First-principles data

r2SCAN+rVV10 predicts that CuGaI2Br2 [C2] has a total spin moment per formula unit of 0.00 μB.
r2SCAN predicts that Li4MgZnO4 [P-3m1] has a net magnetic moment of 0.00 μB/formula unit.
r2SCAN+U predicts that NaVSi2O6 pyroxene has a magnetic moment per formula unit of 0.00 μB.
r2SCAN gives ZrTi4Rh [C2/m] a total magnetic moment of 0.00 μB/formula unit.
r2SCAN+rVV10 gives SrZnSb3 [C2/m] a magnetic moment per formula unit of 0.00 μB.
PBE predicts that TiWNi2 [P4/mmm] has a magnetic moment per formula unit of 0.00 μB.
r2SCAN+U gives BaY2NiO5 [Immm] a total magnetic moment of 0.00 μB/formula unit.
r2SCAN+U+rVV10 predicts that CsPbMnCl6 [P1] has a total spin moment of 4.00 μB per formula unit.
r2SCAN gives ZrWO4 [P2/c] a net magnetic moment per f.u. of 0.00 μ_B.
PBEsol predicts that cubic perovskite EuNbO3 has a magnetic moment of 6.79 μB per formula unit.
r2SCAN+U predicts that vacancy-ordered double perovskite cesium hexachlorotungstate(IV) [Fm-3m] has a magnetic moment of 0.00 μB per formula unit.
r2SCAN gives Sc2Zr5Ir3 [P4/mbm] a net moment of 0.00 μB/formula unit.
HSE06+D3 predicts that anti-CdCl2-type cesium monoxide [R-3m] has a magnetic moment per formula unit of 0.00 μB.
r2SCAN gives TmMgS2 [Fd-3m] (remark: 4f moments left out) a magnetic moment of 0.00 μB per formula unit.
r2SCAN predicts that Mg2OSe [Pmmn] has a magnetic moment per formula unit of 0.00 μB.
r2SCAN predicts that CsZn4As3 [P4/mmm] has a magnetic moment of 0.00 μB/formula unit.
r2SCAN gives Sr2Ag9Zn8 [R-3m] a total spin moment of 0.00 μB/formula unit.
PBEsol gives Zr2NbVZn [I4mm] a magnetic moment of 0.00 μB/formula unit.
r2SCAN predicts that TmPt7 [Fm-3m] (remark: 4f moments left out) has a magnetic moment of 0.00 μB/formula unit.
r2SCAN+U predicts that LiNiPt2O6 [C2/m] (remark: the magnetic order is undecided) has a magnetic moment per formula unit of 0.00 μB.
PBEsol0 gives Ba3IrO6 [C2/m] (remark: other calculations of this phase find no net moment) a total magnetic moment of 3.0 μB per formula unit.
HISS gives CoPtAl2 [P21] (remark: another spin order may be lower) a magnetic moment of 1.17 μB per formula unit.
HISS predicts that MnCoSn [I4mm] (remark: another spin order may be lower) has a magnetic moment of 6.0 μB per formula unit.
r2SCAN predicts that Ca2La2O3Te2 [I4/mmm] has a magnetic moment per formula unit of 0.00 μB.